- PdAgRb2Cl5 in P4/mmm: hybrid DFT (HSE06) calculated direct band gap 2.13 eV
- K3P7 in R3m: HSEsol calculated direct band gap 2.18 eV, ρ 1.81 g/cc, formation energy with respect to competing phases 101 meV per atom